| compound | space group | functional | result | experimental value |
|---|---|---|---|---|
| V₁₄FeRu | P4/mmm, #123 | r2SCAN+SOC | MAE density -0.053 MJ/m³; magnetocrystalline anisotropy (MCA) -0.023 meV per magnetic atom | - |
| YHfFe₁₀ | Pmmm, #47 | r2SCAN+SOC | MAE density 0.52 MJ/m³; magnetocrystalline anisotropy (MCA) 0.055 meV per magnetic atom; anisotropy field B_a 0.81 T; dimensionless magnetic hardness (κ) 0.50; upper limit of the energy product 506 kJ/m³; spin magnetization 1.60 T | - |
| VInSn₄ | P4/mcc, #124 | r2SCAN+SOC | MAE density -0.56 MJ/m³; magnetocrystalline anisotropy (MCA) -0.51 meV per magnetic atom | - |
| Mn₃CoRh₂As₃ | Amm2, #38 | r2SCAN+SOC | MAE density 0.86 MJ/m³; magnetocrystalline anisotropy (MCA) 0.17 meV per magnetic atom; anisotropy field B_a 2.3 T; dimensionless magnetic hardness (κ) 1.12; upper limit of the energy product 172 kJ/m³; spin magnetization 0.93 T | - |
| V2FePt9 | P4/mmm | r2SCAN+SOC | MAE density 5.64 MJ/m³ | - |
| MgMnRh₄Ga₂ | P4/mmm, #123 | r2SCAN+SOC | MAE density 0.35 MJ/m³; magnetocrystalline anisotropy (MCA) 0.24 meV per magnetic atom | - |
| Hf6MnSn2 | P-62m | r2SCAN+SOC | MAE density 0.48 MJ/m³; magnetocrystalline anisotropy (MCA) 0.57 meV per magnetic atom; spin magnetization 0.17 T | - |
| Zr₃Fe₅Co₃Al | R3m, #160 | r2SCAN+SOC | MAE density -0.40 MJ/m³; spin magnetization 0.90 T | - |
| ScZrV₂Sb₂ | I4mm, #107 | r2SCAN+SOC | MAE density 0.35 MJ/m³; magnetocrystalline anisotropy (MCA) 0.13 meV per magnetic atom | - |
| FeCo₄ | I4/m, #87 | r2SCAN+SOC | MAE density 0.27 MJ/m³; magnetocrystalline anisotropy (MCA) 0.019 meV per magnetic atom; anisotropy field B_a 0.31 T; dimensionless magnetic hardness (κ) 0.27; upper limit of the energy product 467 kJ/m³; spin magnetization 2.20 T | Fe0.2Co0.8 (alloy): saturation moment per atom 1.95 μB |
| RbCr3O8 | C2/m | r2SCAN+SOC | MAE density 0.040 MJ/m³; magnetocrystalline anisotropy (MCA) 0.047 meV per magnetic atom | - |
| MnGe₂F₆ | C2/c, #15 | r2SCAN+SOC | MAE density 0.056 MJ/m³; magnetocrystalline anisotropy (MCA) 0.049 meV per magnetic atom | - |
| CaLaCo₄Si₂ | P6̄m2, #187 | r2SCAN+SOC | MAE density -1.97 MJ/m³; magnetocrystalline anisotropy (MCA) -0.45 meV per magnetic atom | - |
| Fe₂(HPO₃)₃ | P6₃/m, #176 | r2SCAN+SOC | MAE density -0.10 MJ/m³; magnetocrystalline anisotropy (MCA) -0.066 meV per magnetic atom | - |
| Sr₂NiRh | Amm2, #38 | r2SCAN+SOC | MAE density 0.16 MJ/m³; magnetocrystalline anisotropy (MCA) 0.054 meV per magnetic atom | - |
| CoNiRhPt | I4̄m2, #119 | r2SCAN+SOC | MAE density -0.82 MJ/m³; magnetocrystalline anisotropy (MCA) -0.13 meV per magnetic atom; spin magnetization 1.02 T | - |
| Fe₃Ir | R3̄m, #166 | r2SCAN+SOC | MAE density -14.6 MJ/m³; magnetocrystalline anisotropy (MCA) -1.6 meV per magnetic atom; spin magnetization 2.15 T | - |
| FePd₉Sn₂ | P4/mmm, #123 | r2SCAN+SOC | MAE density -0.39 MJ/m³; magnetocrystalline anisotropy (MCA) -0.45 meV per magnetic atom; spin magnetization 0.30 T | - |
| Fe6GaAl | P4/mmm | r2SCAN+SOC | MAE density 0.24 MJ/m³; magnetocrystalline anisotropy (MCA) 0.024 meV per magnetic atom; anisotropy field B_a 0.34 T; dimensionless magnetic hardness (κ) 0.31; upper limit of the energy product 381 kJ/m³; spin magnetization 1.74 T | - |
| Fe2CoPdPt4 | P4mm | r2SCAN+SOC | MAE density 5.72 MJ/m³; anisotropy field B_a 14 T; dimensionless magnetic hardness (κ) 2.54; upper limit of the energy product 222 kJ/m³; spin magnetization 1.06 T | - |
| TiV₂Se₆ | C2/m, #12 | r2SCAN+SOC | MAE density 0.049 MJ/m³; magnetocrystalline anisotropy (MCA) 0.030 meV per magnetic atom; spin magnetization 0.14 T | - |
| MnPt₂Ag | P4/mmm, #123 | r2SCAN+SOC | MAE density 0.84 MJ/m³ | - |
| CrNi₂Pt₈ | C2/m, #12 | r2SCAN+SOC | MAE density 2.17 MJ/m³; magnetocrystalline anisotropy (MCA) 0.72 meV per magnetic atom | - |
| LuCrB₄ | Pbam, #55 | r2SCAN+SOC | MAE density 0.043 MJ/m³; magnetocrystalline anisotropy (MCA) 0.015 meV per magnetic atom | - |
| MnSn₂SbO₈ | Cmmm, #65 | r2SCAN+SOC | MAE density 0.22 MJ/m³; magnetocrystalline anisotropy (MCA) 0.19 meV per magnetic atom | - |